Simulation summary

| Compound | Symmetry | Method | Volume of the unit cell [Å³] | Number of formula units Z | Volume per atom [Å³] |
|---|---|---|---|---|---|
| LaNi₂Sn₂ | I4/mmm | r²SCAN | 208.2 | 2 | 20.82 |